Compound & Space group & System & Functional & Remark & Result \\
\hline
AlSb & F-43m & Sb on Al's site & hybrid DFT (HSE06) & - & trap level E$_t$ − E$_v$ (2+/+) 0.56 eV; trap depth E$_c$ − E$_t$ (2+/+) 1.20 eV; trap level E$_t$ − E$_v$ (+/0) 0.98 eV; trap depth E$_c$ − E$_t$ (+/0) 0.78 eV \\
BaAl2Te4 & P4/nbm & F on Te's site & hybrid DFT (HSE06) & - & trap level E$_t$ − E$_v$ (+/0) 1.92 eV; trap depth E$_c$ − E$_t$ (+/0) 0.34 eV; trap level E$_t$ − E$_v$ (0/−) 2.09 eV; trap depth E$_c$ − E$_t$ (0/−) 0.16 eV \\
alpha-Al2O3 & R-3c & C on Al's site next to Hf on Al's site & DFT (r2SCAN) & C_Al–Hf_Al(-3) has rearranged away from the named sites; the host may rearrange around C_Al–Hf_Al(-3); C_Al–Hf_Al(-4) can rearrange into a lower defect; C_Al–Hf_Al(-4) has rearranged away from the named sites; the host may rearrange around C_Al–Hf_Al(-4); C_Al–Hf_Al(-4) may not be converged & trap level E$_t$ − E$_v$ (3−/4−) 5.63 eV \\
orthorhombic AuAlSe$_2$ & Ibam & Ni on the Al site (Ni$_{\mathrm{Al}}$) & r2SCAN+rVV10 with HSE06 band edges & - & trap level E$_t$ − E$_v$ (0/−) 0.01 eV; trap depth E$_c$ − E$_t$ (0/−) 2.02 eV; trap level E$_t$ − E$_v$ (−/2−) 1.82 eV; trap depth E$_c$ − E$_t$ (−/2−) 0.21 eV \\
kesterite-type Cu$_2$MgSnSe$_4$ & - & H interstitial defect (H$_{\mathrm{i}}$) & hybrid DFT (HSE06) & - & trap level E$_t$ − E$_v$ (+/0) 0.96 eV; trap depth E$_c$ − E$_t$ (+/0) 0.01 eV \\
triclinic GaPSeS$_3$ & P1 & N on the Se site (N$_{\mathrm{Se}}$) & hybrid DFT (HSE06) & further charges may be stable & trap level E$_t$ − E$_v$ (+/0) 0.12 eV; trap depth E$_c$ − E$_t$ (+/0) 3.01 eV; trap level E$_t$ − E$_v$ (0/−) 0.62 eV; trap depth E$_c$ − E$_t$ (0/−) 2.52 eV \\
orthorhombic BiInO$_3$ & Pna2$_1$ & O monovacancy (V$_{\mathrm{O}}$), crystallographic site 4a located at 0.17, 0.16, 0.23 & r2SCAN with HSE06 band edges & further charges may be stable & trap level E$_t$ − E$_v$ (2+/0) 2.33 eV; trap depth E$_c$ − E$_t$ (2+/0) 1.84 eV \\
monoclinic SrAlF$_5$ & P2$_1$/c & S on the F site (S$_{\mathrm{F}}$), Wyckoff position 4e at (0.22, 0.61, 0.85) & r2SCAN with HSE06 band edges & further charges may be stable & trap level E$_t$ − E$_v$ (3+/2+) 1.86 eV; trap depth E$_c$ − E$_t$ (3+/2+) 7.96 eV; trap level E$_t$ − E$_v$ (2+/+) 2.90 eV; trap depth E$_c$ − E$_t$ (2+/+) 6.92 eV; trap level E$_t$ − E$_v$ (+/0) 3.84 eV; trap depth E$_c$ − E$_t$ (+/0) 5.97 eV \\
wurtzite GaN & P6$_3$mc & F-F pair (F$_{\mathrm{i}}$–F$_{\mathrm{i}}$) & hybrid DFT (HSE06) & - & trap level E$_t$ − E$_v$ (−/2−) 2.14 eV; trap depth E$_c$ − E$_t$ (−/2−) 1.06 eV \\
xenotime YPO4 & I41/amd & F on O's site & r2SCAN with HSE06 band edges & - & trap level E$_t$ − E$_v$ (+/−) 4.74 eV; trap depth E$_c$ − E$_t$ (+/−) 3.08 eV \\
orthorhombic SrZrF$_6$ & Cmme & Cr on the Zr site (Cr$_{\mathrm{Zr}}$) & DD-RSH-CAM & - & trap level E$_t$ − E$_v$ (−/2−) 8.80 eV; trap depth E$_c$ − E$_t$ (−/2−) 3.78 eV \\
monoclinic Sr$_2$Zn$_2$As$_3$ & C2/m & Se on the As site (Se$_{\mathrm{As}}$), Wyckoff position 4i (0.35, 0, 0.71) & DD-RSH-CAM & - & trap level E$_t$ − E$_v$ (+/0) 0.67 eV; trap depth E$_c$ − E$_t$ (+/0) 0.01 eV \\
KZn4P3 & R-3m & interstitial K & r2SCAN with HSE06 band edges & further charges may be stable & trap level E$_t$ − E$_v$ (+/0) 1.05 eV; trap depth E$_c$ − E$_t$ (+/0) 0.15 eV \\
Sr4Cu2O7 & P21/c & Cl on O's site, site 4e at 0.31 0.73 0.19 & hybrid DFT (HSE06) & further charges may be stable & trap level E$_t$ − E$_v$ (+/0) 1.01 eV; trap depth E$_c$ − E$_t$ (+/0) 1.16 eV \\
orthorhombic Cd$_4$Te$_3$S & Pmn2$_1$ & S monovacancy (V$_{\mathrm{S}}$) & r2SCAN+rVV10 with HSE06 band edges & - & trap level E$_t$ − E$_v$ (2+/0) 0.51 eV; trap depth E$_c$ − E$_t$ (2+/0) 1.13 eV \\
4H-SiC & P6$_3$mc & B-S pair (B$_{\mathrm{C}}$–S$_{\mathrm{C}}$) & DFT (r2SCAN) & - & trap level E$_t$ − E$_v$ (+/0) 2.45 eV; trap level E$_t$ − E$_v$ (0/−) 2.64 eV \\